Simulation summary

compound	space group	method	remark	result
orthorhombic CrN₂W	Imm2	AM05	another spin order may be lower	total magnetic moment 0.95 μB per formula unit
rhombohedral CoPd	R3̄m	PBEsol	-	net magnetic moment 2.23 μB/formula unit
åkermanite-type Ba₂CoGe₂O₇	-	r²SCAN+U	-	net magnetic moment 0.00 μB per formula unit
In2AsP	Pna21	HSE06	-	magnetic moment 0.00 μB/formula unit
monoclinic Al₂Ni₃O₁₄Sr₅	C2	r2SCAN	-	net magnetic moment 0.00 μB per formula unit
orthorhombic Fe₃Re₁₃	Amm2	r2SCAN	another spin order may be lower	magnetic moment per formula unit 5.26 μB
tetragonal LiCl·6H₂O	P4̄	r²SCAN+D3	-	magnetic moment per formula unit 0.00 μB
L21 Co₂GeTi	-	mTASK	-	net magnetic moment 2.0 μB per formula unit
trigonal Fe₂LaO₆Ti	P3m1	r²SCAN+rVV10	another spin order may be lower	magnetic moment per formula unit 9.0 μB
orthorhombic Co₂GaHg₃Ni₂	Fmmm	r²SCAN+rVV10	another spin order may be lower	total spin moment 2.90 μB/formula unit
Th2S3	Pnma	LDA	-	total spin moment 0.00 μB per formula unit
Pb3WO6	R3	r²SCAN+rVV10	-	magnetic moment 0.00 μB per formula unit